First-principles data

Crystal & Symmetry & System & Theory & Remark & Result \\
\hline
B2 C8 Cu1 N8 & C2/m & atomically thin sheet, 1 layer thick & SOGGA & - & largest on-site spin moment 0.666 Bohr magnetons \\
C$_3$H$_9$Cl$_3$GaOP & Cc & - & r²SCAN+rVV10 shifted to the HSE06 gap & - & index of refraction at 589 nm for light polarized 25° from the c-axis 1.60; refractive index at 589 nm for light polarized at 42° to a 1.63; refractive index for 589 nm light polarised parallel to the b-axis 1.63 \\
Ga1 Ru1 Sc1 Zr1 & P4mm & - & r2SCAN & - & PDOS(E$_F$) of scandium 3d orbitals per eV per atom of Sc 0.20; PDOS(E$_F$) of zirconium 4d orbitals per eV per atom of Zr 0.43; PDOS(E$_F$) of ruthenium 4d orbitals per eV per atom of Ru 0.34; PDOS(E$_F$) of gallium 4s orbitals per eV per atom of Ga 0.065; PDOS(E$_F$) of gallium 4p orbitals per eV per atom of Ga 0.15 \\
austenite (Fe) & - & - & r2SCAN & - & electronic density of states at the Fermi level N(E$_F$) 0.76 per eV per atom \\
Mo1 Se6 W2 & P$\bar{6}$m2 & V$_{Se}$, 2h position, fractional coordinates 1/3, 2/3, 0.41, in the growth environment where the defect forms most easily & r²SCAN+rVV10 with HSE06 band edges & further charges may be stable & defect formation energy ΔH$_D$,q (q = 0, E$_F$ = E$_V$) 2.21 eV; defect formation energy ΔH$_D$,q (q = -1, E$_F$ = E$_V$) 3.51 eV; defect formation energy ΔH$_D$,q (q = -2, E$_F$ = E$_V$) 5.16 eV \\
C1 Ge3 Si3 Ta1 & P3m1 & - & GFN1-xTB (tight binding) & - & bulk modulus B$_0$ 91 GPa \\
K1 Rb2 S4 V1 & Pmmn & - & HSE06 & - & computed bandgap energy 2.31 eV \\
C4H6O2 & Fdd2 & - & HSE06+BSE & doubtful: the result may have an error that comes from the set-up or the analysis & excitation energy of the lowest-lying bright excitonic state 5.151 eV \\
Y11Ta5O28 & Pm & - & r2SCAN & - & modulus of elasticity in shear 90.4 GPa; Young modulus 231 GPa; Poisson ratio (ν) 0.28; calculated density 6.80 g cm⁻³; bulk modulus B 174 GPa; universal anisotropy index A^U 0.12 \\
ordered Sc$_{0.5}$In$_{0.5}$N & P3m1 & -1.2% uniaxial deformation along [0001] & PBEsol & - & reciprocal of the direction-averaged inverse hole effective mass 0.560 m_0 \\
Ga2 Ir1 Ru1 Y1 & I$\bar{4}$m2 & - & r2SCAN & - & D(E$_F$) with spin-orbit interaction 0.25 per eV per atom \\
Nb6GeSb & Pm-3 & - & r2SCAN & - & PDOS(E$_F$) of niobium 4d orbitals per eV per atom of Nb 1.43; PDOS(E$_F$) of germanium 4s orbitals per eV per atom of Ge 0.038; PDOS(E$_F$) of germanium 4p orbitals per eV per atom of Ge 0.23; PDOS(E$_F$) of antimony 5s orbitals per eV per atom of Sb 0.030; PDOS(E$_F$) of antimony 5p orbitals per eV per atom of Sb 0.17 \\
Ce1 Cl1 O3 Ti1 & C2/m & - & r²SCAN+U & - & electron DOS effective mass 7.9 m_0; N$_C$ (300 K) 5.6e+20 per cm³; ΔE to next CB (same spin) 0.20 eV; energy of the opposite-spin conduction band minimum above the CBM 0.03 eV; hole DOS mass m$_{dh}$ 26 m_0; effective density of states for holes at T = 300 K 3.3e+21 per cm³ \\
Ir1 Mn2 Rh3 Ta2 & Fmmm & - & r2SCAN & doubtful: it relaxed to a cell whose proportions differ from the given one's by over 8% & heat of formation -0.56 eV per atom \\
Br4 Rb2 S1 & I4/mmm & - & GW (G₀W₀@r²SCAN) & - & computed smallest direct gap 4.410 eV \\
Cu2 Na2 S4 Zr1 & C2/m & Al$_{Zr}$, at the allowed chemical potentials that minimize its formation energy & r²SCAN with HSE06 band edges & - & defect formation enthalpy with the Fermi energy at midgap 1.00 eV \\
Ge1 Pb1 & Pmm2 & - & r2SCAN & - & atomic volume 31.9 A^3/atom \\
Ge1 Nb1 Te4 & Cmc2$_1$ & - & r²SCAN+rVV10 & - & principal component of the electric field gradient at the germanium site -10.3 ×10²¹ V/m²; EFG asymmetry parameter η at the Ge site 0.41; Ge quadrupolar coupling constant C$_Q$ (absolute value) 48.7 MHz; highest Ge NQR frequency 8.00 MHz; principal component of the electric field gradient at the niobium site -4.22 ×10²¹ V/m²; EFG asymmetry parameter η at the Nb site 0.19 \\
HfTiNb4 & P-1 & - & r2SCAN & - & d$_{NN}$(Nb–Nb) 2.54 Å; closest Ti–Nb contact distance 2.80 Å; closest Hf–Nb contact distance 2.84 Å \\
LaSn$_3$(110)/BaNbO$_3$(110) & - & - & r²SCAN+rVV10 & - & ideal work of separation 1.15 J m⁻²; shortest film–substrate distance 2.30 Å; contact potential across the interface 0.28 eV \\
Cu1 F6 Te1 & C2/c & - & r2SCAN & - & electron effective mass m$_e$* along the b direction 3.2 m_0; CB effective mass m$_e$* at 2° from the a* direction 9.9 m_0 \\
Li2PbMnI6 & R3 & - & r²SCAN+U+rVV10 & - & atomic volume 33.7 A^3/atom \\
MnCo6In5 & Cmmm & - & r2SCAN & - & mean Bader charge on manganese atoms 0.56 e; mean Bader charge on cobalt atoms -0.30 e; mean Bader charge on indium atoms 0.25 e \\
V2MoC3 & P-6m2 & spin-orbit: if heavy & phonons alone in r²SCAN, at 300 K & - & resistivity due to electron-phonon scattering at 300 K 41.30 micro-ohm cm; electron MFP at 300 K (r²SCAN, incl. SOC correction if any) 3.4 nm \\